Simulation summary

According to DFT (r2SCAN), tetragonal Ba2 F1 O3 Sc1 (I4mm) has a vibrational contribution to the entropy at 50 K of 18.2 J/(mol K), a vibrational contribution to the entropy at 100 K of 59.5 J/(mol K), a vibrational contribution to the entropy at 200 K of 135.1 J/(mol K), a vibrational contribution to the entropy at 298 K of 191.8 J/(mol K), a vibrational contribution to the entropy at 600 K of 303.8 J/(mol K) and a vibrational contribution to the entropy at 1000 K of 391.3 J/(mol K). According to DFT (r2SCAN), monoclinic K1 S4 Si1 Y1 (P21) has a vibrational contribution to the entropy at 50 K of 23.1 J/(mol K), a vibrational contribution to the entropy at 100 K of 70.7 J/(mol K), a vibrational contribution to the entropy at 200 K of 150.5 J/(mol K), a vibrational contribution to the entropy at 298 K of 208.6 J/(mol K), a vibrational contribution to the entropy at 600 K of 322.7 J/(mol K) and a vibrational contribution to the entropy at 1000 K of 409.5 J/(mol K). At the DFT (r2SCAN) level, alpha-Rh2As shows a vibrational contribution to the entropy at 50 K of 6.3 J/(mol K), a vibrational contribution to the entropy at 100 K of 26.7 J/(mol K), a vibrational contribution to the entropy at 200 K of 65.1 J/(mol K), a vibrational contribution to the entropy at 298 K of 91.8 J/(mol K), a vibrational contribution to the entropy at 600 K of 142.2 J/(mol K) and a vibrational contribution to the entropy at 1000 K of 180.0 J/(mol K). According to r2SCAN+U, cubic Co1 O6 Sr2 Ta1 (Fm-3m) has a vibrational contribution to the entropy at 50 K of 13 J/(mol K), a vibrational contribution to the entropy at 100 K of 53 J/(mol K), a vibrational contribution to the entropy at 200 K of 137 J/(mol K), a vibrational contribution to the entropy at 298 K of 208 J/(mol K), a vibrational contribution to the entropy at 600 K of 359 J/(mol K) and a vibrational contribution to the entropy at 1000 K of 480 J/(mol K). At the DFT (r2SCAN) level, CaV2O6 (C2/m) shows a vibrational contribution to the entropy at 50 K of 11.7 J/(mol K), a vibrational contribution to the entropy at 100 K of 41.4 J/(mol K), a vibrational contribution to the entropy at 200 K of 108.9 J/(mol K), a vibrational contribution to the entropy at 298 K of 167.4 J/(mol K), a vibrational contribution to the entropy at 600 K of 297.0 J/(mol K) and a vibrational contribution to the entropy at 1000 K of 405.0 J/(mol K). When it is measured, the standard entropy is 179.2 J/(mol K) (298 K). At the r2SCAN+rVV10 level, monoclinic Bi1 Sc1 Se3 (P21/m) shows a vibrational contribution to the entropy at 50 K of 32.0 J/(mol K), a vibrational contribution to the entropy at 100 K of 82.0 J/(mol K), a vibrational contribution to the entropy at 200 K of 154.5 J/(mol K), a vibrational contribution to the entropy at 298 K of 201.0 J/(mol K), a vibrational contribution to the entropy at 600 K of 286.5 J/(mol K) and a vibrational contribution to the entropy at 1000 K of 350.0 J/(mol K). According to DFT (r2SCAN), monoclinic P1 Ru1 Se1 (P21/c) has a vibrational contribution to the entropy at 50 K of 2.4 J/(mol K), a vibrational contribution to the entropy at 100 K of 14.7 J/(mol K), a vibrational contribution to the entropy at 200 K of 45.0 J/(mol K), a vibrational contribution to the entropy at 298 K of 69.6 J/(mol K), a vibrational contribution to the entropy at 600 K of 118.2 J/(mol K) and a vibrational contribution to the entropy at 1000 K of 155.7 J/(mol K). At the DFT (r2SCAN) level, MoNiP2 (P63/mmc) shows a vibrational contribution to the entropy at 50 K of 3.6 J/(mol K), a vibrational contribution to the entropy at 100 K of 19.2 J/(mol K), a vibrational contribution to the entropy at 200 K of 58.4 J/(mol K), a vibrational contribution to the entropy at 298 K of 90.0 J/(mol K), a vibrational contribution to the entropy at 600 K of 154.4 J/(mol K) and a vibrational contribution to the entropy at 1000 K of 204.0 J/(mol K).